Within r²SCAN, Ni2Se2Y7 (Imm2) is found to have a modulus of rigidity of 33.2 GPa, a Young's modulus (Y) of 84.9 GPa, a Poisson's coefficient ν of 0.28, a volumetric mass density of 5.48 g cm⁻³, a bulk modulus under hydrostatic loading of 63.7 GPa and a universal anisotropy index A^U of 0.21.
Zn2P2O7 (C2) was studied in r²SCAN, where its CBM effective mass equals 0.54 m0.
Within r2SCAN+rVV10, C10H6I2 (Cc) is found to have a DOS effective mass md* of the conduction band of 3.1 m0, an effective conduction band density of states (300 K) of 1.4e+20 cm^-3, an energy difference between the first and second conduction bands of 0.05 eV, a mh* of 7.6 m0, a hole DOS mass mdh of 5.2 m0 and a VB effective density of states at 300 K of 3e+20 cm^-3.
In2Sr5 (Ibam) was studied in r²SCAN, where its ε′(633 nm) equals -5.2 and its imaginary permittivity ε″ at 633 nm equals 14.
trigonal magnesium bromide (0001) on a rhombohedral Ca2AsI(0001) substrate was studied in r2SCAN+rVV10 with HSE06 band edges, where its VBO (MgBr2 relative to Ca2AsI) equals -2.74 eV and its CBO (MgBr2 relative to Ca2AsI) equals 0.612 eV.
Within r2SCAN with HSE06 band edges, Sc vacancy in CuScHfS4 (Imma) (in the growth that favours it most) (remark: further charges may be stable) is found to have a charge-state +1 formation energy (EF at the VB maximum) of 2.63 eV, a charge-state -1 formation energy (EF at the VB maximum) of 3.33 eV and a charge-state -3 formation energy (EF at the VB maximum) of 3.65 eV.
Mo4RuV5 (P4/mmm) was studied in r²SCAN, where its imaginary dielectric function ε2 (interband only) at 0.5 eV equals 87, its imaginary dielectric function ε2 (interband only) at 0.75 eV equals 51, its imaginary dielectric function ε2 (interband only) at 1 eV equals 48, its imaginary dielectric function ε2 (interband only) at 1.25 eV equals 40, its imaginary dielectric function ε2 (interband only) at 1.5 eV equals 35 and its imaginary dielectric function ε2 (interband only) at 2 eV equals 29.
Within PBEsol+DMFT at 600 K with a fixed double counting, CoBe4Ga (F-43m) (double counting: fixed, bands: pbesol, kelvin: 600) is found to have a magnetic-ion contribution to the states at the poorer edge of the DMFT gap (0 if there is no gap or a wide band sets it) of 0.00 %.
the strontium oxide (001) (rock salt structure)–tin(100) interface was studied in r2SCAN+rVV10 (remark: this method failed a lab check: a work of adhesion's change between two substrates), where its work of separation equals 0.67 J/m2, its work of adhesion Wad (at most 2γ_metal) equals 0.67 J/m2 and its contact angle θ equals 82 degrees.
Holes in HgC4N3H5Cl2 (P21/m) was studied in r2SCAN with spin–orbit coupling, where its S (300 K, doping 1e+18 cm⁻³) equals 624 μV K⁻¹, its S (300 K, doping 1e+19 cm⁻³) equals 427 μV K⁻¹, its S (300 K, doping 1e+20 cm⁻³) equals 240 μV K⁻¹ and its S (300 K, doping 1e+21 cm⁻³) equals 106 μV K⁻¹.
Within HSE06, KNaPuSe3 (P2_1/m) is found to have a computed band-gap energy of 1.1 eV.
Within HSE06, the (111) surface of Ca6Mg2N (Fm-3m) (17.7 Å film) is found to have a computed band-gap energy of 0.0 eV.
Measurements on unstrained AlP (phase not stated) find a band gap of 2.5 eV (at 0 or 4 K). AlP (P4_2/mnm) (on the lattice of AlAs) was studied in sX-LDA, where its computed band-gap energy equals 2.0 eV.
Within TPSSh, AgScSe2 (P3m1) is found to have a computed Eg (direct) of 2.194 eV.
Ba2Pt4InAs3 (P-4m2) was studied in r²SCAN, where its imaginary dielectric function ε2 (interband only) at 3 eV equals 8.5 and its imaginary dielectric function ε2 (interband only) at 5 eV equals 7.1.
In2LaZn9 (R-3m) was studied in r²SCAN, where its Vzz(La) equals 0.65 ×10²¹ V/m², its ηQ(La) equals 0.00, its La NQCC (absolute value) equals 3.25 MHz, its highest-frequency La NQR line equals 0.696 MHz, its Vzz(In) equals -6.54 ×10²¹ V/m² and its ηQ(In) equals 0.00.
Within PBEsol, C3Mo4N3Ta2 (P3m1) is found to have a mean atomic volume of 10 Å³ per atom.
amorphous Ta51Ni49 was studied in r²SCAN (remark: a learned potential made the glass), where its specific mass equals 13.9 g cm⁻³.
Within PBEsol, Al4As2PSb (P-42m) (remark: without LO-TO splitting) is found to have a maximum zone-center phonon frequency (no LO-TO splitting) of 388 cm^-1.
Within r2SCAN+U+rVV10, NaYMnBr6 (P-31c) is found to have a Weiss temperature θW of -2.3 K.
CaGaMgPt2 (I-4m2) was studied in r²SCAN, where its DOS at the Fermi level equals 0.36 per eV per atom.
IrK2Na2O4(001) surface (P2_1/c) (terminated by a half layer of K over O, Na2O, KIrO, O, O, KIrO, Na2O, O and 2 K) was studied in r²SCAN, where its surface relaxation Δz of the outer K atoms (relative to the slab center, outward positive) equals -0.06 Å.
I4KNa2Rb (P2/m) was studied in r2SCAN shifted to the HSE06 gap with spin–orbit coupling, where its refractive index in the long-wavelength limit equals 1.78, its electronic contribution to the dielectric constant equals 3.17, its refractive index at a wavelength of 589 nm equals 1.82, its double refraction at long wavelengths equals 0.006, its birefringence at 589 nm equals 0.006 and its Abbe number Vd equals 25.
Within r²SCAN, ScCu6Au6 (Immm) is found to have a Vzz(Sc) of 1.42 ×10²¹ V/m², a ηQ(Sc) of 0.13, a Sc NQCC (absolute value) of 7.57 MHz and a highest-frequency Sc NQR line of 1.62 MHz.